Simulation summary

crystal, space group, system, method, result
YV₂Co₁₀, No. 71, -, r2SCAN, E above hull 50 meV/atom; crystal binding energy relative to isolated atoms 4.72 eV per atom; total density of states (TDOS) at EF 0.81 per eV per atom; bare Sommerfeld coefficient 25.0 mJ/(mol K²); density 8.08 g/cm^3
Na₄Li₂Fe₃P₄O₁₆, No. 122, -, "a learned potential, harmonic, at constant volume, without any electrons' part, on a structure that the potential relaxed and DFT didn't", "lattice specific heat Cv at 298 K (harmonic phonons, ML potential) 505 J/(mol K)"
CrNi₄Cu, No. 123, -, r2SCAN, E above hull 42 meV/atom; crystal binding energy relative to isolated atoms 4.29 eV per atom; total density of states (TDOS) at EF 1.07 per eV per atom; bare Sommerfeld coefficient 15.12 mJ/(mol K²); density 8.84 g/cm^3
CoPtCu, P4mm, "(110) surface, 3.8 Å film", PBEsol+DMFT, linear specific heat coefficient γ 62.07 mJ/(mol K²)